We ran HSE06 + spin-orbit coupling on Br2 Pd1 Se6 [P-1, No. 2] and found that its undoped Seebeck coefficient (best conducting, 900 K) is -706 μV/K, its undoped Seebeck coefficient (second, 900 K) is 103 μV/K and its undoped Seebeck coefficient (third, 900 K) is 650 μV/K.

When Cu3PSe4 [Pmn21] is calculated with r²SCAN + spin-orbit coupling (remark: The undoped crystal's own electrons and holes change the coefficient by 10 μV/K or more up to 10¹⁹ per cm³ at 600 K and up to 10²⁰ at 900 K, and the second set's often at heavier doping and lower temperature too. Those values, of which some even have their sign reversed, hang on the gap, and on giving electrons and holes the same relaxation time. r2SCAN usually makes a gap too narrow. HSE06 gives these bands a gap of 1.02 eV), the undoped Seebeck coefficient (c, 300 K) is -453 μV/K, the undoped Seebeck coefficient (c, 600 K) is -176 μV/K and the undoped Seebeck coefficient (c, 900 K) is -53 μV/K.

We ran r²SCAN + spin-orbit coupling on Ag2GeTeO6 [R3] (remark: The undoped crystal's own electrons and holes change the coefficient by 10 μV/K or more up to 10¹⁸ per cm³ at 600 K and up to 10¹⁹ at 900 K, and the second set's often at heavier doping and lower temperature too. Those values, of which some even have their sign reversed, hang on the gap, and on giving electrons and holes the same relaxation time. r2SCAN usually makes a gap too narrow. HSE06 gives these bands a gap of 1.97 eV) and found that its undoped Seebeck coefficient (600 K) is -489 μV/K and its undoped Seebeck coefficient (900 K) is -337 μV/K.

When LaAlTe2 [Pm] is calculated with r²SCAN + spin-orbit coupling (remark: The undoped crystal's own electrons and holes change the coefficient by 10 μV/K or more up to 10¹⁸ per cm³ at 600 K and up to 10¹⁹ at 900 K, and the second set's often at heavier doping and lower temperature too. Those values hang on the gap, and on giving electrons and holes the same relaxation time. r2SCAN usually makes a gap too narrow. HSE06 gives these bands a gap of 0.56 eV), the undoped Seebeck coefficient (best conducting, 300 K) is 613 μV/K, the undoped Seebeck coefficient (best conducting, 600 K) is 343 μV/K, the undoped Seebeck coefficient (best conducting, 900 K) is 237 μV/K, the undoped Seebeck coefficient (second, 300 K) is -146 μV/K, the undoped Seebeck coefficient (second, 600 K) is -140 μV/K and the undoped Seebeck coefficient (second, 900 K) is -124 μV/K.

We ran r²SCAN + spin-orbit coupling on La4PdO7 [C2/m] (remark: The undoped crystal's own electrons and holes change the coefficient by 10 μV/K or more up to 10¹⁸ per cm³ at 600 K and up to 10²⁰ at 900 K, and the second set's often at heavier doping and lower temperature too. Those values, of which some even have their sign reversed, hang on the gap, and on giving electrons and holes the same relaxation time. r2SCAN usually makes a gap too narrow. HSE06 gives these bands a gap of 2.17 eV) and found that its undoped Seebeck coefficient (600 K) is -440 μV/K and its undoped Seebeck coefficient (900 K) is -330 μV/K.

When Ag2TeSe2S [Cc] is calculated with HSE06 + spin-orbit coupling, the undoped Seebeck coefficient (900 K) is 12 μV/K.

We ran HSE06 + spin-orbit coupling on HfSiSe (hafnium silicon selenide) [P4/nmm, No. 129] and found that its undoped Seebeck coefficient (300 K) is -3 μV/K.

When W3MoTe8 [P-6m2] is calculated with r²SCAN + spin-orbit coupling (remark: The undoped crystal's own electrons and holes change the coefficient by 10 μV/K or more up to 10¹⁸ per cm³ at 600 K and up to 10¹⁹ at 900 K, and the second set's often at heavier doping and lower temperature too. Those values hang on the gap, and on giving electrons and holes the same relaxation time. r2SCAN usually makes a gap too narrow), the undoped Seebeck coefficient (600 K) is 22 μV/K and the undoped Seebeck coefficient (900 K) is -11 μV/K.

When As4 Be1 Ge2 Zn1 [I-42m, No. 121] is calculated with r²SCAN + spin-orbit coupling (remark: The undoped crystal's own electrons and holes change the coefficient by 10 μV/K or more up to 10¹⁹ per cm³ at 300 K, up to 10²⁰ at 600 K and up to 10²⁰ at 900 K, and the second set's often at heavier doping and lower temperature too. Those values, of which some even have their sign reversed, hang on the gap, and on giving electrons and holes the same relaxation time. r2SCAN can close a real gap. HSE06 gives these bands a gap of 0.37 eV), the undoped Seebeck coefficient (300 K) is -71 μV/K, the undoped Seebeck coefficient (600 K) is -58 μV/K and the undoped Seebeck coefficient (900 K) is -49 μV/K.

When SnIrS (tin iridium sulfide) [P2_1/c, No. 14] is calculated with r²SCAN + spin-orbit coupling (remark: The undoped crystal's own electrons and holes change the coefficient by 10 μV/K or more up to 10¹⁹ per cm³ at 600 K and up to 10¹⁹ at 900 K, and the second set's often at heavier doping and lower temperature too. Those values hang on the gap, and on giving electrons and holes the same relaxation time. r2SCAN usually makes a gap too narrow. HSE06 gives these bands a gap of 0.70 eV), the undoped Seebeck coefficient (300 K) is 123 μV/K, the undoped Seebeck coefficient (600 K) is 78 μV/K and the undoped Seebeck coefficient (900 K) is 58 μV/K.

When Ca3Ga2P4 [C2/c] is calculated with HSE06 + spin-orbit coupling, the undoped Seebeck coefficient (900 K) is 416 μV/K.

We ran HSE06 + spin-orbit coupling on P3 Rh1 Si3 [P2_1, No. 4] and found that its undoped Seebeck coefficient (900 K) is -60 μV/K.

When Ge3 Se1 Te2 [P3m1, No. 156] is calculated with r²SCAN + spin-orbit coupling (remark: The undoped crystal's own electrons and holes change the coefficient by 10 μV/K or more up to 10¹⁸ per cm³ at 600 K and up to 10¹⁹ at 900 K, and the second set's often at heavier doping and lower temperature too. Those values, of which some even have their sign reversed, hang on the gap, and on giving electrons and holes the same relaxation time. r2SCAN usually makes a gap too narrow. HSE06 gives these bands a gap of 0.57 eV), the undoped Seebeck coefficient (a, 300 K) is 201 μV/K, the undoped Seebeck coefficient (a, 600 K) is 32 μV/K, the undoped Seebeck coefficient (c, 600 K) is -389 μV/K and the undoped Seebeck coefficient (c, 900 K) is -251 μV/K.

We ran HSE06 + spin-orbit coupling on luzonite-type In3GaAs4 [P-43m] and found that its undoped Seebeck coefficient (300 K) is -654 μV/K, its undoped Seebeck coefficient (600 K) is -314 μV/K and its undoped Seebeck coefficient (900 K) is -203 μV/K.

When Hg5 S1 Te4 [R3m, No. 160] is calculated with r²SCAN + spin-orbit coupling (remark: The undoped crystal's own electrons and holes change the coefficient by 10 μV/K or more up to 10¹⁹ per cm³ at 300 K, up to 10²⁰ at 600 K and up to 10²⁰ at 900 K, and the second set's often at heavier doping and lower temperature too. Those values, of which some even have their sign reversed, hang on the gap, and on giving electrons and holes the same relaxation time. r2SCAN usually makes a gap too narrow), the undoped Seebeck coefficient (300 K) is 13 μV/K and the undoped Seebeck coefficient (900 K) is -3 μV/K.

When ThSe3 [P21/m] is calculated with r²SCAN + spin-orbit coupling (remark: The undoped crystal's own electrons and holes change the coefficient by 10 μV/K or more up to 10¹⁸ per cm³ at 900 K, and the second set's often at heavier doping and lower temperature too. Those values hang on the gap, and on giving electrons and holes the same relaxation time. r2SCAN usually makes a gap too narrow. HSE06 gives these bands a gap of 2.04 eV), the undoped Seebeck coefficient (best conducting, 900 K) is -826 μV/K, the undoped Seebeck coefficient (second, 900 K) is 635 μV/K and the undoped Seebeck coefficient (third, 900 K) is 71 μV/K.

We ran HSE06 + spin-orbit coupling on As1 In3 Te3 [Cm, No. 8] and found that its undoped Seebeck coefficient (best conducting, 300 K) is -152 μV/K, its undoped Seebeck coefficient (best conducting, 600 K) is -77 μV/K, its undoped Seebeck coefficient (best conducting, 900 K) is -48 μV/K, its undoped Seebeck coefficient (second, 300 K) is -501 μV/K, its undoped Seebeck coefficient (second, 600 K) is -298 μV/K and its undoped Seebeck coefficient (second, 900 K) is -234 μV/K.

We ran HSE06 + spin-orbit coupling on CuNbO3 (copper niobium oxide) [P2_1/c, No. 14] and found that its undoped Seebeck coefficient (900 K) is -738 μV/K.

We ran HSE06 + spin-orbit coupling on Cd4 S1 Se2 Te1 [I-42m, No. 121] and found that its undoped Seebeck coefficient (900 K) is -601 μV/K.

We ran HSE06 + spin-orbit coupling on Ca2Ir2Si (calcium iridium silicide) [C2/c, No. 15] and found that its undoped Seebeck coefficient (best conducting, 300 K) is -6 μV/K, its undoped Seebeck coefficient (best conducting, 600 K) is -12 μV/K, its undoped Seebeck coefficient (best conducting, 900 K) is -15 μV/K, its undoped Seebeck coefficient (second, 300 K) is 3 μV/K, its undoped Seebeck coefficient (second, 600 K) is 5 μV/K and its undoped Seebeck coefficient (second, 900 K) is 10 μV/K.

We ran r²SCAN + spin-orbit coupling on Sr2Sb2O2Se3 [C2/m] (remark: The undoped crystal's own electrons and holes change the coefficient by 10 μV/K or more up to 10¹⁸ per cm³ at 900 K, and the second set's often at heavier doping and lower temperature too. Those values hang on the gap, and on giving electrons and holes the same relaxation time. r2SCAN usually makes a gap too narrow. HSE06 gives these bands a gap of 1.12 eV) and found that its undoped Seebeck coefficient (600 K) is -17 μV/K and its undoped Seebeck coefficient (900 K) is 22 μV/K.

We ran r²SCAN + spin-orbit coupling on CaCuAs [P63/mmc] (remark: The undoped crystal's own electrons and holes change the coefficient by 10 μV/K or more up to 10¹⁹ per cm³ at 300 K, up to 10¹⁹ at 600 K and up to 10²⁰ at 900 K, and the second set's often at heavier doping and lower temperature too. Those values hang on the gap, and on giving electrons and holes the same relaxation time. r2SCAN usually makes a gap too narrow. HSE06 gives these bands a gap of 0.48 eV) and found that its undoped Seebeck coefficient (a, 300 K) is 115 μV/K, its undoped Seebeck coefficient (a, 600 K) is 97 μV/K, its undoped Seebeck coefficient (a, 900 K) is 84 μV/K, its undoped Seebeck coefficient (c, 300 K) is -184 μV/K, its undoped Seebeck coefficient (c, 600 K) is -169 μV/K and its undoped Seebeck coefficient (c, 900 K) is -169 μV/K.

When Sc4OsCl4 [C2/c] is calculated with r²SCAN + spin-orbit coupling (remark: The undoped crystal's own electrons and holes change the coefficient by 10 μV/K or more up to 10¹⁸ per cm³ at 600 K and up to 10²⁰ at 900 K, and the second set's often at heavier doping and lower temperature too. Those values hang on the gap, and on giving electrons and holes the same relaxation time. r2SCAN usually makes a gap too narrow. HSE06 gives these bands a gap of 1.30 eV), the undoped Seebeck coefficient (best conducting, 600 K) is 496 μV/K, the undoped Seebeck coefficient (best conducting, 900 K) is 381 μV/K, the undoped Seebeck coefficient (second, 600 K) is -654 μV/K, the undoped Seebeck coefficient (second, 900 K) is -500 μV/K, the undoped Seebeck coefficient (third, 600 K) is -629 μV/K and the undoped Seebeck coefficient (third, 900 K) is -474 μV/K.

When HfPdSi (hafnium palladium silicide) [Pnma, No. 62] is calculated with HSE06 + spin-orbit coupling, the undoped Seebeck coefficient (a, 300 K) is 22 μV/K, the undoped Seebeck coefficient (a, 600 K) is 38 μV/K, the undoped Seebeck coefficient (a, 900 K) is 37 μV/K, the undoped Seebeck coefficient (b, 300 K) is -16 μV/K, the undoped Seebeck coefficient (b, 600 K) is -28 μV/K and the undoped Seebeck coefficient (b, 900 K) is -30 μV/K.